First-principles data

## YPtP (P-6m2)
r2SCAN+SOC results
cell volume V (Z = 1): 56.96 Å³

## PaVO4 (Cmmm)
r2SCAN meta-GGA results
cell volume V (12 atoms): 154.1 Å³

## titanium orthosilicate (F-43m)
DFT (PBE) results
cell volume V: 503.6 Å³
number of formula units Z: 4

## YBe3Al2 (Cmmm)
r2SCAN meta-GGA results
conventional cell volume: 170.6 Å³
number of formula units Z: 2

## HfTi3O5 (C2/m)
r2SCAN+U results
volume of the conventional unit cell: 630.7 Å³
number of atoms in the cell: 54

## tin(II) chloride (I-4)
r2SCAN+rVV10 results
unit cell volume: 869.0 Å³
number of atoms in the cell: 24
volume per atom: 36.21 Å³

## KAcTe2 (P63/mmc)
DFT (PBEsol) results
cell volume: 321.8 Å³
number of formula units Z: 2

## orthorhombic palladium monosilicide
PET-OMAD-S (machine-learned potential) results
volume of the unit cell (8 atoms): 116.2 Å³

## Hg4SSeTe2 (Pmm2)
DFT (PBE) results
unit cell volume (8 atoms): 208.8 Å³

## Cs2AgIrCl6 (Fm-3m)
DFT (PBEsol) results
cell volume: 1016 Å³
number of atoms in the cell: 40

## zirconium trisulphide (P21/m)
r2SCAN+rVV10 results
volume of the unit cell: 167.4 Å³
number of atoms in the cell: 8

## B2ClBr5 (Pm)
HSE06+D3 results
unit cell volume: 271.9 Å³
number of formula units Z: 1

## wurtzite cadmium(II) selenide
WC results
volume of the conventional unit cell (4 atoms): 112.4 Å³
volume per atom: 28.09 Å³

## TiIn (P4/mmm)
HSE06 hybrid DFT results
unit-cell volume (2 atoms): 37.70 Å³

## ZrSnSe4 (P-4m2)
DFT (PBEsol) results
volume of the conventional unit cell (Z = 1): 147.1 Å³

## anatase hafnium dioxide (I41/amd)
RPBE results
cell volume V (Z = 4): 176.0 Å³

## Ge3C (P-4m2)
MACE-MPA-0 (machine-learned potential) results
cell volume: 66.78 Å³
number of atoms in the cell: 4

## Al2B (P-3m1)
BEEF-vdW results
conventional cell volume (3 atoms): 42.37 Å³
volume per atom: 14.12 Å³

## Ni4Zn (R-3m)
DFT (PBE) results
cell volume V (hexagonal axes): 170.4 Å³
number of formula units Z: 3

## SbB4N5 (I-4)
HSE06 hybrid DFT results
volume of the unit cell (Z = 2): 151.8 Å³
volume per atom: 7.591 Å³

## Pt2Mo-type MoNi2
optB86b-vdW results
unit-cell volume (6 atoms): 72.56 Å³

## antifluorite dilithium telluride (Fm-3m)
rev-vdW-DF2 results
volume of the unit cell (12 atoms): 272.5 Å³

## Pb2HfTiO6 (P4/mmm)
DFT (PBEsol) results
volume of the conventional unit cell (10 atoms): 130.5 Å³
volume per atom: 13.05 Å³

## Fr2ThI6 (P-3m1)
DFT (PBEsol) results
unit cell volume (Z = 1): 419.5 Å³
volume per atom: 46.61 Å³